DFT results

formula & space group & theory & refractive index in the long-wavelength limit & ion-clamped dielectric constant & refractive index at 589 nm & birefringence Δn at long wavelengths & optical birefringence at 589 nm & Abbe value & measured \\
\hline
brookite TiO2 & Pbca & r2SCAN shifted to the HSE06 gap & 2.37 & 5.59 & 2.46 & 0.080 & 0.093 & 19 & refractive index = 2.63 (brookite), size of the birefringence = 0.12 (brookite); TiO2 (rutile, P42/mnm): electronic permittivity = 7.37 (weighted mean over directions) \\